Simulation summary

Sn₃In₄MgBa₂ (space group P-4m2) was studied in DFT-r2SCAN, where its states at Fermi level with spin-orbit coupling equals 0.36 per eV per atom.
Within r2SCAN+U, CrGeRuO₆ (space group P4₂nm) is found to have a net magnetic moment of 0.00 μB per atom.
Within PET-OMat-S (machine-learned potential), CaIrSn (space group P4/nmm) (+3% biaxial strain in the (001) plane, other dimensions held) is found to have a lowest optical phonon at the zone centre (negative if imaginary) of 69.84 cm⁻¹.
double perovskite Ba2MnWO6 (space group Fm-3m) (start: HSE06) was studied in G0W0 from HSE06, where its band gap by G0W0 from HSE06 equals 3.96 eV, its least direct gap within one spin by G0W0 from HSE06 equals 3.96 eV, its splitting of the conduction edge between the spins by G0W0 from HSE06 equals 0.00 eV and its splitting of the valence edge between the spins by G0W0 from HSE06 equals 0.00 eV.
Within DFT-PBEsol, PtMo (space group P4/mmm) is found to have a volume of 14.9 Å³ per atom.
Within DFT-r2SCAN, La2GaAl (space group P21/m) is found to have an electrons per atom (filled shells, Ga 4p) of 2.3, a band centre from the Fermi level (filled shells, Ga 4p) of -1.46 eV, an electrons per atom (filled shells, Al 3p) of 2.1 and a band centre from the Fermi level (filled shells, Al 3p) of -1.45 eV.
Within DFT-r2SCAN, Mg2SnS (space group R-3m) is found to have a shear modulus of 39.0 GPa, a Young's modulus of 96.4 GPa, a Poisson ratio of 0.24, a density of 3.94 g/cm³, a hydrostatic bulk modulus of 60.4 GPa and a universal anisotropy index of 0.29.
Within DFT-r2SCAN, KSrTiRuO6 (space group Pmmm) is found to have a shear modulus of 116 GPa and a Young's modulus of 287 GPa.
Within DFT-r2SCAN, AlB2-type TiB₂ (space group P6/mmm) is found to have a rms displacement at 298 K (Ti, c) of 0.045 Å, a rms displacement at 298 K (Ti, perpendicular to c) of 0.045 Å, a rms displacement at 298 K (B, c) of 0.061 Å and a rms displacement at 298 K (B, perpendicular to c) of 0.053 Å.
Within DFT-r2SCAN, GaMg₂SbO₆ (space group R3) is found to have a largest shear thickness coupling k2 of 3.2 %, a largest clamped film e31f of 0.53 C/m² and a largest harvesting figure of 3.0 GPa.
Within DFT-r2SCAN, the (230) surface of CdIn2GeN4 (space group Pmn21) is found to have a surface energy of 1.50 J/m².
Within r2SCAN+rVV10, the (10-12) surface of BaBeSi (space group P63/mmc) is found to have a surface energy of 0.83 J/m².
LaCmO₂Cl₂ (space group P4mm) was studied in DFT-HSE06, where its calculated band gap equals 5.63 eV.
C14H9Cl2N (space group P-1) was studied in r2SCAN+rVV10, where its hole mass (at 11° from a) equals 2.5 m_e, its hole mass (at 21° from b) equals 3.5 m_e and its hole mass (at 20° from the normal to the ab plane) equals 4.6 m_e.
Within DFT-r2SCAN, VRhIr6 (space group P4/mmm) is found to have a formation energy of -0.26 eV per atom.
Within r2SCAN+U, V₁₈Li₂O₃₉ (space group C2/m) is found to have a mean Bader charge (Li) of 0.92 e, a mean Bader charge (V) of 2.23 e and a mean Bader charge (O) of -1.08 e.
Holes in LiTi₂P₃O₁₂ (space group R-3c) was studied in HSE06 + spin-orbit coupling, where its Seebeck coefficient at 600 K (doping 1e+18 per cm³) equals 687 μV/K, its Seebeck coefficient at 600 K (doping 1e+19 per cm³) equals 489 μV/K, its Seebeck coefficient at 600 K (doping 1e+20 per cm³) equals 293 μV/K and its Seebeck coefficient at 600 K (doping 1e+21 per cm³) equals 114 μV/K.
VIr2Rh (space group P4/mmm) (+1% biaxial strain in the (110) plane) was studied in PET-OMAD-S (machine-learned potential), where its lowest optical phonon at the zone centre (negative if imaginary) equals 108.3 cm⁻¹.
A random alloy of CuGaTe₁.₂₅Se₀.₇₅ (space group I-42d) was studied in r2SCAN+rVV10, where its mixing energy equals 17.5 meV/atom, its interaction parameter equals 0.149 eV per shared site, its density equals 5.89 g/cm³ and its volume above Vegard's law equals 0.1 %.
Nb2VAl3 (space group C2/m) was studied in DFT-PBEsol (remark: doubtful: the cell and its end members may not have kept one structure), where its energy of mixing from VAl and NbAl in the Cmmm structure equals 6.565 meV/atom.
Within r2SCAN with HSE06 band edges, an As antisite on the Ga site (As(Ga)) in ordered GaSb₀.₁₂₅As₀.₈₇₅ (space group F-43m) (site 16e at 0.13 0.13 0.13) (remark: further charges may be stable) is found to have a unpaired electrons (charge +2) of 0.00, a unpaired electrons (charge +1) of 1 and a unpaired electrons (charge 0) of 0.00.
Zn4AsNI2 (space group I-4) was studied in r2SCAN shifted to the HSE06 gap, where its calculated onset above band gap equals 0.05 eV, its onset of direct absorption at 10 per μm equals 3.48 eV, its direct absorption at 589 nm equals 0.00 per μm and its efficiency of an ideal solar cell 0.5 μm thick by direct absorption equals 16.5 %.
K₃VO₈ (space group I-42m) was studied in DFT-r2SCAN, where its volume equals 14.2 Å³ per atom.
Within DFT-r2SCAN, Al₂Mn₃C (space group P4₁32) is found to have a formation energy of -0.19 eV per atom.
VPaCd₂O₆ (space group R3) was studied in DFT-r2SCAN, where its other spins edge below the valence band top equals 2.48 eV and its other spins edge above the conduction band bottom equals 0.14 eV.
Within DFT-r2SCAN, GaZn₃Sc₂ (space group Pmm2) is found to have a nearest neighbours (Zn–Zn) of 2.46 Å, a nearest neighbours (Zn–Ga) of 2.50 Å and a nearest neighbours (Sc–Zn) of 2.94 Å.
Within DFT-PBEsol, Sn₃RhCa₃ (space group C2/m) is found to have a lowest optical phonon at the zone centre (negative if imaginary) of 48.38 cm⁻¹.
Within PBEsol+DMFT at 600 K with a fixed double counting, paramagnetic, ZnNi₇Co₄ (space group P4/mmm) (double counting: fixed, kelvin: 600) is found to have a paramagnet's gap by DMFT of 0.0 eV, a mass enhancement by DMFT of 2.30, an electronic heat capacity coefficient γ by DMFT, per formula unit of 216.4 mJ/(mol K²), a paramagnet's largest lasting local moment along one axis by DMFT of 1.10 μB and a largest instantaneous local moment along one axis by DMFT of 1.69 μB.
Within r2SCAN+U+rVV10, Fe₂(C₂O₄)(HPO₄)₂·2H₂O (space group P-1) is found to have a mean on site force constant (Fe) of 286 N/m, a mean on site force constant (H) of 243 N/m, a mean on site force constant (C) of 898 N/m, a mean on site force constant (P) of 1015 N/m and a mean on site force constant (O) of 431 N/m.
Ga₃Zn₄Ca₂Si (space group P-4m2) was studied in DFT-r2SCAN, where its density of states within about 0.4 eV of the Fermi level equals 0.286 states/eV per atom.
Within DFT-r2SCAN, AuYSe₂ (space group P-42₁m) is found to have a density of 7.64 g/cm³.
The neutral I vacancy (V(I)) in Rb₂TeBr₄I₂ (space group I4/m) (36-atom cell) was studied in DFT-PBEsol, where its net spin moment of the cell equals 1 μB and its largest spin moment on one atom equals 0.319 μB.